DFT results

With r2SCAN+rVV10, we obtain for Pm-3n Mo3Si(100) on Pnma GeS(001) a smallest cross-interface atomic separation of 2.32 angstrom and an interfacial dipole of -0.70 eV.
Calculations on Mg5Pd4Pt [P4/mmm] with r2SCAN meta-GGA yield a width of the hyperbolic region of 0.00 eV and an average interband contribution to Im(ε) in the 800–2500 nm range of 16.